First-principles data

## Mg3Pt3Al in Cmmm
DFT (r2SCAN) results
CIELAB lightness L*: 82
color coordinate a*: 4
b* value: 7
C* value in CIELAB color space: 8

## wolframite indium tantalate, O 1s core level
hybrid DFT (HSE06) results
binding energy EB (E_VBM = 0): 526.44 eV